We ran PBE+D3(BJ) on a sheet of CuSe (P4/nmm) (4 layers) and found that its cleavage energy is 0.8 J/m2.